Simulation summary

Within GGA-PBEsol, iridium germanide (IrGe2) (P6/mmm, #191) is found to have a conventional cell volume (Z = 1) of 47.46 Å³.

molybdenum beryllium boride (MoBeB) (P63/mmc, #194) was studied in GGA-PBEsol, where its conventional cell volume equals 54.90 Å³ and its number of formula units Z equals 2.

MnGeF6 (P-1, #2) was studied in PET-OMat-S (machine-learned potential), where its conventional cell volume equals 111.5 Å³ and its number of atoms in the cell equals 8.

B5AlAs2Sb4 (P3m1, #156) was studied in MACE-MPA-0 (machine-learned potential), where its conventional cell volume (Z = 1) equals 219.3 Å³.

Within r²SCAN, the Mg-Pd-Ag compound MgPd2Ag (Fm-3m, #225) is found to have a conventional cell volume (16 atoms) of 253.4 Å³.

the Hf-Nb-Rh compound HfNbRh6 (P4/mmm, #123) was studied in r²SCAN, where its conventional cell volume equals 117.7 Å³, its number of formula units Z equals 1 and its volume per atom equals 14.72 Å³.

Within r²SCAN, calcium lanthanum iridium oxide (CaLa2IrO6) (P-1, #2) is found to have a conventional cell volume of 275.2 Å³ and a number of formula units Z of 2.

Within r²SCAN, sodium tantalum nitride (NaTa2N3) (P63/mmc, #194) is found to have a conventional cell volume of 141.0 Å³ and a number of formula units Z of 2.